PBE0 gives rutile FeF2 in P42/mnm a cell volume (Z = 2) of 73.74 Å³.

PET-OMat-S (machine-learned potential) predicts that CaLiP in P63/mmc has a cell volume of 115.9 Å³, a number of formula units Z of 2 and a volume per atom of 19.32 Å³.

r2SCAN+rVV10 gives C2 Y3 in R-3m a cell volume (hexagonal axes, 15 atoms) of 318.5 Å³.

PET-MAD-S 1.6 (machine-learned potential) gives Cu3Ge in Pm-3m a cell volume of 49.56 Å³ and a number of atoms in the cell of 4.

r2SCAN+rVV10 predicts that Mg3WO2(OH)2S2 in P3m1 has a cell volume of 135.4 Å³ and a number of atoms in the cell of 12.

r²SCAN predicts that hafnium selenite in Pnnm has a cell volume of 315.0 Å³ and a number of formula units Z of 2.

MACE-MPA-0 (machine-learned potential) predicts that Au1 Ca2 N1 in Fm-3m has a cell volume of 320.4 Å³ and a number of formula units Z of 4.

r2SCAN+U gives Li2GeMo3O8 in P63mc a cell volume of 284.2 Å³ and a number of atoms in the cell of 28.

r²SCAN predicts that Mg3ZnN in Pm-3m has a cell volume of 76.65 Å³ and a number of atoms in the cell of 5.

GGA-PBEsol predicts that Cr1 Fe1 Ni2 in Pmmm has a cell volume of 42.98 Å³, a number of atoms in the cell of 4 and a volume per atom of 10.74 Å³.

r²SCAN predicts that B3 Zr1 in P6/mmm has a cell volume of 120.4 Å³, a number of formula units Z of 3 and a volume per atom of 10.03 Å³.

r2SCAN+U predicts that F5 Ir1 Ti1 in C2/m has a cell volume of 1611 Å³ and a number of atoms in the cell of 112.

GGA-PBEsol predicts that ReRuIr4 in P2/m has a cell volume (Z = 1) of 83.92 Å³ and a volume per atom of 13.99 Å³.

WC predicts that Al1 Pt2 Ti1 in P4mm has a cell volume (Z = 1) of 62.22 Å³.

HSE gives Ga4GeS4 in Pa-3 a cell volume of 1543 Å³ and a number of formula units Z of 8.

r²SCAN gives Ag1 Ca1 La1 Pd1 in Pm a cell volume of 104.3 Å³ and a number of formula units Z of 1.